compound; symmetry; case; theory; remark; result
hexagonal Fe2BP3O12; P6_3/m; neutral iron monovacancy, Fe-rich growth conditions; r2SCAN+U; -; change in net magnetic moment 2 μB
orthorhombic ScTi3N4; Cmmm; (010) surface, terminated by Ti2N2 over ScTiN2; r2SCAN; -; work function 2.85 eV
monoclinic InGaZnO4; P2/m; defect pair of magnesium at the zinc position and aluminum at the zinc position, ordered arrangement of the alloy atoms; r2SCAN; -; "minimum energy found with respect to the nearest pair for charge +1 and defect–defect distance 4.61 Å 0.02 eV; minimum energy found with respect to the nearest pair for charge +1 and defect–defect distance 4.68 Å 0.02 eV"
monoclinic TaNbP2; Pc; (010) surface, t_film = 9.4 Å; SCAN+rVV10; doubtful; work function 4.10 eV
Na2Pb3PuSe6; C2/m; -; r2SCAN+rVV10; -; E_f -1.09 eV atom⁻¹
tetragonal Zr2InBi2; P4/mbm; -; r2SCAN+rVV10; -; calculated Eg 0.00 eV
rutile SnO2; -; palladium at the tin position; DD-RSH-CAM; -; "zero-phonon line for electron capture in charge state +1 2.65 eV; lattice relaxation energy for electron capture by the +1 charge state 1.11 eV; average phonon energy ⟨ħω⟩ for electron trapping at a defect of charge +1 51 meV; Huang–Rhys factor S (lower bound, electron capture, q = +1) 21.6; classical activation energy for non-radiative electron capture by a centre of charge +1 0.54 eV; peak emission energy Eem for electron capture at charge +1 (if radiative) 1.54 eV"
tetragonal CaIrSiN; P4/nmm; -; r2SCAN; -; E_f -1.17 eV atom⁻¹
orthorhombic WMo2CrC4; Imm2; -; PBEsol; -; cell volume per atom 9.7 Å³ per atom
tetragonal Sc2NiAl; P4/mmm; -; r2SCAN; -; "ε′(633 nm) 3.0; imaginary part of the dielectric function at 633 nm 17"
triclinic Cu(C2SO4F3)2·4H2O; P-1; -; HSE06; -; calculated direct band gap 4.89 eV
TmPt2; Fd-3m; -; r2SCAN; -; "shear modulus G 82.3 GPa; Young modulus 215 GPa; negative ratio of transverse to axial strain 0.31; density ρ 17 g/cc; bulk modulus 187 GPa; universal anisotropy index (5G_V/GR + KV/KR − 6) 0.33"